{"compound": "intermetallic HfZr2Bi3", "space_group": "Cmcm", "method": "r2SCAN+rVV10", "absorption cross section per particle volume (C_abs/V) for a small sphere immersed in water, 400 to 700 nm [μm²/μm³]": 11, "absorption cross section per particle volume (C_abs/V) for a small sphere immersed in water, 700 to 1350 nm [μm²/μm³]": 4.0}
{"compound": "gamma-Y2Si2O7", "space_group": "P2_1/c", "system": "As_Si defect", "method": "HSE06", "(-1/+1) transition level above the valence band [eV]": 3.91, "(-1/+1) transition level below the conduction band [eV]": 2.82, "(-3/-1) transition level above the valence band [eV]": 5.89, "(-3/-1) transition level below the conduction band [eV]": 0.84}
{"compound": "K2PbGeBr6", "space_group": "R3", "method": "r2SCAN+rVV10", "formation energy [eV/atom]": -1.26}
{"compound": "calcium chromium ruthenium phosphide CaCrRuP2", "space_group": "I-4m2", "method": "r²SCAN", "magnetization M [Bohr magnetons per atom]": 0.53}
{"compound": "a-ZnInSnOx (Zn:In:Sn = 43:33:24)", "method": "r2SCAN+rVV10", "remark": "a learned potential made the glass", "electronic contribution to the dielectric constant": 4.40, "zero-frequency dielectric constant": 16.1}
{"compound": "barium copper nickel phosphide Ba2CuNi3P8", "space_group": "P-4m2", "method": "SOGGA", "average DOS within approximately ±0.4 eV of the Fermi level [states/eV per atom]": 0.314, "E_mix (ref. BaNi2P4 and BaCu2P4, both I4/mmm) [meV per atom]": -4.576}
{"compound": "intermetallic MnSn2", "space_group": "I4/mcm", "method": "mBEEF", "magnetization M [Bohr magnetons per atom]": 1.15}
{"compound": "copper manganese neptunium oxide CuMnNp2O8", "space_group": "P-1", "method": "r2SCAN+U", "hull distance [meV per atom]": 63, "calculated density [g/cm³]": 8.03}
{"compound": "barium hafnium zirconium nitride Ba2HfZrN4", "space_group": "P4mm", "method": "r²SCAN", "αe": 1.40, "electron polaron binding energy [meV]": 67, "polaron effective mass m*p (electron) [mₑ]": 0.52, "effective LO phonon energy ħω_LO [meV]": 48}
{"compound": "MoCoGe", "space_group": "Pnma", "method": "r²SCAN", "Mo 4d contribution to N(EF) in states per eV per Mo atom": 0.79, "Co 3d contribution to N(EF) in states per eV per Co atom": 0.52, "Ge 4s contribution to N(EF) in states per eV per Ge atom": 0.014, "Ge 4p contribution to N(EF) in states per eV per Ge atom": 0.054}
{"compound": "intermetallic Y2Pt4Zn3Al", "space_group": "P-4m2", "method": "r²SCAN", "bare intraband plasma frequency ħω_p [eV]": 4.93, "smallest principal value of unscreened ħω_p [eV]": 4.43, "first (lowest) plasmon energy [eV]": 13.46, "Q_LSP (−ε′/ε″) at 633 nm": 0.66, "fraction of incident sunlight absorbed by an opaque specimen [%]": 35, "daylight transmission at 10 nm thickness [%]": 34}
{"compound": "Fe6Ge2B", "space_group": "P-62m", "method": "r2SCAN+DMFT at 600 K with a fixed double counting", "light transmittance τv (metal film, thickness 10 nm, DMFT) [%]": 28, "band gap in the paramagnetic state (DMFT optics) [eV]": 0.0, "DMFT optical conductivity integrated up to 0.5 eV, normalized to the band-structure value [%]": 72, "absorption coefficient at a wavelength of 5000 nm from dynamical mean-field theory [per μm]": 28.3, "DMFT reflectance at 5000 nm [%]": 84, "α_sol (flat surface, DMFT) [%]": 42.9}